First-principles data

formula & symmetry & theory & unit-cell volume (hexagonal axes, 18 atoms) [Å³] & volume per atom [Å³] \\
\hline
Cu3PtMg2 & R-3m & r²SCAN & 263.6 & 14.64 \\